First-principles data

tetragonal SiSe2 (110) surface (I-42d) by r2SCAN+rVV10 => valence band maximum below the vacuum level 6.44 eV